Calculated properties

compound; space group; case; functional; result
La8PdGa2; C2/m; -; r2SCAN; "energy above the convex hull 29 meV per atom; cohesive energy (E_coh) 4.16 eV atom⁻¹; total DOS at the Fermi energy 0.76 per eV per atom; bare Sommerfeld coefficient 19.6 mJ/(mol K²); theoretical density 6.68 g/cm^3"
La2Co12P7; P-6; -; r2SCAN; "energy above the convex hull 34 meV per atom; cohesive energy (E_coh) 4.85 eV atom⁻¹; total DOS at the Fermi energy 0.41 per eV per atom; bare Sommerfeld coefficient 20.4 mJ/(mol K²); theoretical density 7.60 g/cm^3"
Ca2MgPt2; Immm; -; r2SCAN; "CV at 50 K 45.5 J/(mol K); CV at 100 K 85.5 J/(mol K); CV at 200 K 111.5 J/(mol K); CV at 298 K 118.5 J/(mol K); CV at 600 K 123.0 J/(mol K); CV at 1000 K 124.0 J/(mol K)"
B2 RuAl; -; -; PBEsol; "mean coefficient of linear thermal expansion at T = 300 K 7.920 10⁻⁶/K; Grüneisen constant γ at 300 K 1.838; constant-pressure heat capacity at 300 K 45.88 J/(mol K); entropy (298.15 K) 50.58 J/(mol K)"
HfTi4Te8; C2; -; r2SCAN+rVV10; "energy above the convex hull 77 meV per atom; cohesive energy (E_coh) 4.39 eV atom⁻¹; total DOS at the Fermi energy 0.49 per eV per atom; bare Sommerfeld coefficient 14.9 mJ/(mol K²); theoretical density 6.56 g/cm^3; SOC-corrected formation energy -0.812 eV atom⁻¹"
Hf2VIn; P4/mmm; -; r2SCAN; "energy above the convex hull 0.0 meV per atom; cohesive energy (E_coh) 5.12 eV atom⁻¹; total DOS at the Fermi energy 0.50 per eV per atom; bare Sommerfeld coefficient 4.68 mJ/(mol K²); theoretical density 10.86 g/cm^3; SOC-corrected formation energy -0.176 eV atom⁻¹"
Sc3FeAu2; P4/mmm; -; r2SCAN; "energy above the convex hull 93 meV per atom; cohesive energy (E_coh) 4.49 eV atom⁻¹; total DOS at the Fermi energy 0.77 per eV per atom; bare Sommerfeld coefficient 10.98 mJ/(mol K²); theoretical density 8.79 g/cm^3; SOC-corrected formation energy -0.579 eV atom⁻¹"
Fe2AlB2; P4/mbm; -; r2SCAN; "energy above the convex hull 23 meV per atom; cohesive energy (E_coh) 5.36 eV atom⁻¹; total DOS at the Fermi energy 0.10 per eV per atom; bare Sommerfeld coefficient 1.20 mJ/(mol K²); theoretical density 6.05 g/cm^3"
Ti3NbGe2; Pmm2; -; PET-MAD, harmonic, at constant volume, on a structure that the potential relaxed and DFT didn't; MLIP harmonic CV(298 K) 137.4 J/(mol K)
W2V2STe7; P3m1; +1% biaxial strain parallel to (0001); PBEsol+DMFT; electronic specific heat coefficient 40.08 mJ/(mol K²)
YIrBN; P4/nmm; -; r2SCAN; "energy above the convex hull 0.0 meV per atom; cohesive energy (E_coh) 6.85 eV atom⁻¹; total DOS at the Fermi energy 0.13 per eV per atom; bare Sommerfeld coefficient 1.24 mJ/(mol K²); theoretical density 9.82 g/cm^3; SOC-corrected formation energy -1.292 eV atom⁻¹"
Zr2TiNiIr2Al3; Amm2; -; r2SCAN; "energy above the convex hull 54 meV per atom; cohesive energy (E_coh) 5.94 eV atom⁻¹; total DOS at the Fermi energy 0.31 per eV per atom; bare Sommerfeld coefficient 6.57 mJ/(mol K²); theoretical density 8.63 g/cm^3; SOC-corrected formation energy -0.860 eV atom⁻¹"